Calculations on tetragonal CdSnP2(110) grown on orthorhombic Rb2S5(001) with r²SCAN+rVV10 yield a work of separation (WoS) of 0.360 J m-2, a shortest nearest-neighbor distance across the interface of 2.62 Å and an interface dipole (ID) of 1.38 eV.
With HSE06+SOC, we obtain for triclinic Sr4Sn4O11 (space group P1) an intrinsic charge-carrier density (ni, 900 K) of 9.3e+14 per cm³.
Calculations on tetragonal CuBeP (space group P4/nmm) with r²SCAN yield a theoretical minimum direct energy gap of 1.10 eV.
Calculations on cubic ZrFeZn4 (space group F-43m) with HSE06 yield a theoretical energy gap of 0.00 eV.
With r²SCAN, we obtain for CaMg9Al3 (space group C2/m) an Al 3p orbital occupancy per atom of 3.4 and an EF-referenced center of mass of the occupied Al 3p partial DOS of -2.78 eV.
With r²SCAN+U, we obtain for MgMnAs2O7 (space group P21/c) an average volume per atom of 12.2 A^3/atom.
Calculations on monoclinic Sr5W3O14 (space group Cc) with r²SCAN yield a theoretical SOC-corrected minimum direct gap of 3.01 eV.
Calculations on La2Pt4Ga3As (space group P-4m2) with r²SCAN yield an As 4p orbital occupancy per atom of 3.4 and an EF-referenced center of mass of the occupied As 4p partial DOS of -4.42 eV.
Calculations on tetragonal MnHf(AsO4)2 (space group I-4m2) with r²SCAN+U shifted to the HSE06 gap yield a RI at 589 nm (polarization ⊥ c) of 1.88 and an index of refraction for c-polarized light (589 nm) of 2.00.
With PBEsol, we obtain for orthorhombic W3CAs (space group Cmcm) an average volume per atom of 13.5 A^3/atom.
Calculations on rhombohedral ScInSeS (space group R3m) with r²SCAN yield an electronic dielectric constant of 10.0, an ε_ionic of 27.4, a refractive index (RI) of 3.17, a n_max − n_min of 0.094, an electronic zero-frequency reflectivity R(0) of 0.271 and an electronic polarizability αe of 17.5 Å³ per formula unit.
Calculations on amorphous Ti39Hf37Zr24 oxide with r²SCAN+rVV10 (remark: a learned potential made the glass; this method failed its lab check; its conductivities tend to be low) yield an AF thermal conductivity at 300 K of 0.911 W m-1 K-1 and a Dth at 300 K of 0.357 mm²/s.
With r²SCAN+SOC, we obtain for conduction electrons in scheelite-type yttrium orthotantalate a maximum power factor divided by relaxation time at 300 K of 19 ×10¹⁰ W/(m K² s), a maximum power factor divided by relaxation time at 600 K of 33 ×10¹⁰ W/(m K² s) and a maximum power factor divided by relaxation time at 900 K of 38 ×10¹⁰ W/(m K² s).
Calculations on monoclinic SrCoPoO5 (space group C2/c) with HSE06 yield a largest absolute integrated magnetization in any Co atomic sphere of 2.48 μ_B.
Calculations on tetragonal Ni5ZnSb (space group P4/mmm) with r²SCAN yield a Sb 5p orbital occupancy per atom of 3.6 and an EF-referenced center of mass of the occupied Sb 5p partial DOS of -4.20 eV.
Calculations on tetragonal HfAg4Zn5 (space group P4/mmm) with r²SCAN yield an absorption cross section per unit volume of a small sphere in water from 400 to 700 nm of 23 μm²/μm³ and an absorption cross section per unit volume of a small sphere in water from 700 to 1350 nm of 2.0 μm²/μm³.